Calculations on the Ta-Fe-Co compound TaFeCo₄ (P3m1, No. 156) with r2SCAN, quasi-harmonic to first order, at constant pressure, with the electrons' part, if any yield a r2SCAN isobaric heat capacity at 300 K of 142.8 J/(mol K).
With PBEsol+DMFT, we obtain for a (100) slab of Ru-Co-Ni-Al compound RuCoNiAl (I4̄m2, No. 119) (t_film = 3.6 Å) a Sommerfeld coefficient of 40.60 mJ/(mol K²).
With r2SCAN, we obtain for the Sc-Ru-Rh-Ga compound ScRu₂RhGa₄ (R3̄m, No. 166) an energy above the convex hull of 91 meV/atom, a cohesion energy of 4.72 eV atom⁻¹, a N(EF) of 0.27 per eV per atom, a band value of the electronic specific heat coefficient of 5.12 mJ/(mol K²) and a density ρ of 9.02 g/cc.
Calculations on Ba4PdZn3 (Pmm2) with r2SCAN yield an energy above the convex hull of 33 meV/atom, a cohesion energy of 2.37 eV atom⁻¹, a N(EF) of 0.84 per eV per atom, a band value of the electronic specific heat coefficient of 15.76 mJ/(mol K²) and a density ρ of 5.11 g/cc.
Calculations on TlI₂Br₆ (C2/c, No. 15) with r2SCAN+rVV10 yield an energy above the convex hull of 52 meV/atom, a cohesion energy of 1.81 eV atom⁻¹, a N(EF) of 0.32 per eV per atom, a band value of the electronic specific heat coefficient of 6.84 mJ/(mol K²), a density ρ of 4.86 g/cc and a spin-orbit-corrected formation energy per atom of -0.239 eV atom⁻¹.
Calculations on Y2Au6In (P-3m1) with r2SCAN yield an energy above the convex hull of 89 meV/atom, a cohesion energy of 4.09 eV atom⁻¹, a N(EF) of 0.40 per eV per atom, a band value of the electronic specific heat coefficient of 8.37 mJ/(mol K²), a density ρ of 12.86 g/cc and a spin-orbit-corrected formation energy per atom of -0.638 eV atom⁻¹.
Calculations on Ni5RhZn6 (Cmmm) with r2SCAN yield an energy above the convex hull of 5 meV/atom, a cohesion energy of 3.42 eV atom⁻¹, a N(EF) of 0.39 per eV per atom, a band value of the electronic specific heat coefficient of 10.9 mJ/(mol K²) and a density ρ of 9.19 g/cc.
With r2SCAN, harmonic, at constant volume, we obtain for Zn2VN3 (Cmc21) a harmonic vibrational heat capacity at 298 K calculated with r2SCAN of 109.8 J/(mol K).
With PBEsol+DMFT, we obtain for hafnium titanium silicide (HfTiSi) (P6̄2m, No. 189) a Sommerfeld coefficient of 3.579 mJ/(mol K²).
With r2SCAN, we obtain for the Sc-Mg-Ir compound Sc₄MgIr₂ (R3̄m, No. 166) an energy above the convex hull of 36 meV/atom, a cohesion energy of 5.29 eV atom⁻¹, a N(EF) of 0.85 per eV per atom, a band value of the electronic specific heat coefficient of 14.00 mJ/(mol K²), a density ρ of 7.07 g/cc and a spin-orbit-corrected formation energy per atom of -0.706 eV atom⁻¹.
With r2SCAN, we obtain for Sc2Pt3In2 (C2/m) an energy above the convex hull of 95 meV/atom, a cohesion energy of 5.20 eV atom⁻¹, a N(EF) of 0.48 per eV per atom, a band value of the electronic specific heat coefficient of 7.91 mJ/(mol K²), a density ρ of 10.89 g/cc and a spin-orbit-corrected formation energy per atom of -0.899 eV atom⁻¹.
With r2SCAN, we obtain for Ga₂PtNiCo₂Mn₂ (P4̄m2, No. 115) an energy above the convex hull of 0.0 meV/atom, a cohesion energy of 4.43 eV atom⁻¹, a N(EF) of 0.26 per eV per atom, a band value of the electronic specific heat coefficient of 4.96 mJ/(mol K²), a density ρ of 10.22 g/cc and a spin-orbit-corrected formation energy per atom of -0.435 eV atom⁻¹.